Computed values

## NiCu₂AsS₄ (#121)
r²SCAN results
energy above the hull (EAH): 98 meV atom⁻¹
cohesive energy of the solid: 3.66 eV atom⁻¹
total density of states (TDOS) at E_F: 0.22 per eV per atom
bare Sommerfeld coefficient: 4.24 mJ/(mol K²)
ρ: 4.49 g/cm3

## GaMgBa₆ (#139)
r²SCAN results
energy above the hull (EAH): 25 meV atom⁻¹
cohesive energy of the solid: 2.22 eV atom⁻¹
total density of states (TDOS) at E_F: 0.60 per eV per atom
bare Sommerfeld coefficient: 11.36 mJ/(mol K²)
ρ: 3.66 g/cm3

## Ni4Pt2O9 (P-3c1)
r2SCAN+U results
energy above the hull (EAH): 33 meV atom⁻¹
total density of states (TDOS) at E_F: 0.23 per eV per atom
bare Sommerfeld coefficient: 8.2 mJ/(mol K²)
ρ: 8.44 g/cm3
formation energy with SOC: -0.935 eV atom⁻¹

## Cs3Cu2HgCl9 (P-3m1)
r2SCAN+rVV10 results
energy above the hull (EAH): 31 meV atom⁻¹
cohesive energy of the solid: 3.01 eV atom⁻¹
total density of states (TDOS) at E_F: 0.13 per eV per atom
bare Sommerfeld coefficient: 4.5 mJ/(mol K²)
ρ: 4.58 g/cm3
formation energy with SOC: -1.464 eV atom⁻¹

## Ti2NiPtAl2 (P-6m2)
r²SCAN results
energy above the hull (EAH): 52 meV atom⁻¹
cohesive energy of the solid: 5.22 eV atom⁻¹
total density of states (TDOS) at E_F: 0.53 per eV per atom
bare Sommerfeld coefficient: 7.44 mJ/(mol K²)
ρ: 7.62 g/cm3
formation energy with SOC: -0.734 eV atom⁻¹

## AgPt₂Sr₂ (#15)
r²SCAN results
energy above the hull (EAH): 21 meV atom⁻¹
cohesive energy of the solid: 4.29 eV atom⁻¹
total density of states (TDOS) at E_F: 0.31 per eV per atom
bare Sommerfeld coefficient: 3.65 mJ/(mol K²)
ρ: 9.31 g/cm3
formation energy with SOC: -0.688 eV atom⁻¹

## ZnAu₄Nb (#123)
r²SCAN results
energy above the hull (EAH): 9 meV atom⁻¹
cohesive energy of the solid: 3.76 eV atom⁻¹
total density of states (TDOS) at E_F: 0.47 per eV per atom
bare Sommerfeld coefficient: 6.60 mJ/(mol K²)
ρ: 15.52 g/cm3
formation energy with SOC: -0.179 eV atom⁻¹

## AuHf₃N (#63)
r²SCAN results
energy above the hull (EAH): 0.0 meV atom⁻¹
cohesive energy of the solid: 6.58 eV atom⁻¹
total density of states (TDOS) at E_F: 0.53 per eV per atom
bare Sommerfeld coefficient: 6.25 mJ/(mol K²)
ρ: 14.72 g/cm3
formation energy with SOC: -1.144 eV atom⁻¹

## TaSrO₃ (#74)
r²SCAN results
energy above the hull (EAH): 73 meV atom⁻¹
cohesive energy of the solid: 6.78 eV atom⁻¹
total density of states (TDOS) at E_F: 0.22 per eV per atom
bare Sommerfeld coefficient: 2.60 mJ/(mol K²)
ρ: 8.04 g/cm3
formation energy with SOC: -3.121 eV atom⁻¹

## Au₃Pd₄Cr₂ (#12)
r²SCAN results
energy above the hull (EAH): 2 meV atom⁻¹
cohesive energy of the solid: 3.91 eV atom⁻¹
total density of states (TDOS) at E_F: 0.53 per eV per atom
bare Sommerfeld coefficient: 11.16 mJ/(mol K²)
ρ: 13.15 g/cm3
formation energy with SOC: -0.179 eV atom⁻¹

## Ga₃Co₄Ti₂ (#164)
r²SCAN results
energy above the hull (EAH): 80 meV atom⁻¹
cohesive energy of the solid: 4.48 eV atom⁻¹
total density of states (TDOS) at E_F: 0.35 per eV per atom
bare Sommerfeld coefficient: 7.38 mJ/(mol K²)
ρ: 7.79 g/cm3

## RhCu6Au2 (Amm2)
r²SCAN results
energy above the hull (EAH): 87 meV atom⁻¹
cohesive energy of the solid: 3.91 eV atom⁻¹
total density of states (TDOS) at E_F: 0.34 per eV per atom
bare Sommerfeld coefficient: 7.11 mJ/(mol K²)
ρ: 12.11 g/cm3
formation energy with SOC: 0.042 eV atom⁻¹

## Pt₇Rh₄W (#2)
r²SCAN results
energy above the hull (EAH): 54 meV atom⁻¹
cohesive energy of the solid: 5.92 eV atom⁻¹
total density of states (TDOS) at E_F: 1.23 per eV per atom
bare Sommerfeld coefficient: 34.8 mJ/(mol K²)
ρ: 18.39 g/cm3
formation energy with SOC: -0.126 eV atom⁻¹

## Bi₄AuPt₃Sr₂ (#115)
r2SCAN+rVV10 results
energy above the hull (EAH): 64 meV atom⁻¹
cohesive energy of the solid: 4.19 eV atom⁻¹
total density of states (TDOS) at E_F: 0.37 per eV per atom
bare Sommerfeld coefficient: 8.7 mJ/(mol K²)
ρ: 11.54 g/cm3
formation energy with SOC: -0.484 eV atom⁻¹

## AlAg₈Mg₂ (#71)
r²SCAN results
energy above the hull (EAH): 62 meV atom⁻¹
cohesive energy of the solid: 2.78 eV atom⁻¹
total density of states (TDOS) at E_F: 0.28 per eV per atom
bare Sommerfeld coefficient: 7.4 mJ/(mol K²)
ρ: 8.00 g/cm3

## Bi₂SrBa₂ (#127)
r2SCAN+rVV10 results
energy above the hull (EAH): 86 meV atom⁻¹
cohesive energy of the solid: 3.37 eV atom⁻¹
total density of states (TDOS) at E_F: 0.08 per eV per atom
bare Sommerfeld coefficient: 0.95 mJ/(mol K²)
ρ: 6.22 g/cm3
formation energy with SOC: -1.075 eV atom⁻¹

## Ni₄MgCa₂As₃ (#115)
r²SCAN results
energy above the hull (EAH): 94 meV atom⁻¹
cohesive energy of the solid: 3.96 eV atom⁻¹
total density of states (TDOS) at E_F: 0.55 per eV per atom
bare Sommerfeld coefficient: 13.1 mJ/(mol K²)
ρ: 5.76 g/cm3

## BePt₂Nb (#123)
r²SCAN results
energy above the hull (EAH): 0.0 meV atom⁻¹
cohesive energy of the solid: 6.18 eV atom⁻¹
total density of states (TDOS) at E_F: 0.38 per eV per atom
bare Sommerfeld coefficient: 3.60 mJ/(mol K²)
ρ: 14.92 g/cm3
formation energy with SOC: -0.768 eV atom⁻¹

## BaLaCu2Ge2 (P-3m1)
r²SCAN results
energy above the hull (EAH): 24 meV atom⁻¹
cohesive energy of the solid: 4.17 eV atom⁻¹
total density of states (TDOS) at E_F: 0.41 per eV per atom
bare Sommerfeld coefficient: 5.76 mJ/(mol K²)
ρ: 6.31 g/cm3

## AuCuBa₂As₂ (#187)
r2SCAN+rVV10 results
energy above the hull (EAH): 16 meV atom⁻¹
cohesive energy of the solid: 4.07 eV atom⁻¹
total density of states (TDOS) at E_F: 0.07 per eV per atom
bare Sommerfeld coefficient: 0.96 mJ/(mol K²)
ρ: 7.29 g/cm3
formation energy with SOC: -0.984 eV atom⁻¹

## Pt₃CaB (#187)
r²SCAN results
energy above the hull (EAH): 19 meV atom⁻¹
cohesive energy of the solid: 5.86 eV atom⁻¹
total density of states (TDOS) at E_F: 0.14 per eV per atom
bare Sommerfeld coefficient: 1.60 mJ/(mol K²)
ρ: 13.65 g/cm3
formation energy with SOC: -0.763 eV atom⁻¹

## SnHfSe₄ (#12)
r2SCAN+rVV10 results
energy above the hull (EAH): 60 meV atom⁻¹
cohesive energy of the solid: 4.43 eV atom⁻¹
total density of states (TDOS) at E_F: 0.12 per eV per atom
bare Sommerfeld coefficient: 1.68 mJ/(mol K²)
ρ: 6.45 g/cm3
formation energy with SOC: -0.933 eV atom⁻¹

## PdRu₄Ti₅ (#123)
r²SCAN results
energy above the hull (EAH): 30 meV atom⁻¹
cohesive energy of the solid: 6.02 eV atom⁻¹
total density of states (TDOS) at E_F: 0.72 per eV per atom
bare Sommerfeld coefficient: 17.0 mJ/(mol K²)
ρ: 8.51 g/cm3

## Ga₄Rh₂CoLa (#166)
r²SCAN results
energy above the hull (EAH): 75 meV atom⁻¹
cohesive energy of the solid: 4.48 eV atom⁻¹
total density of states (TDOS) at E_F: 0.43 per eV per atom
bare Sommerfeld coefficient: 8.08 mJ/(mol K²)
ρ: 8.38 g/cm3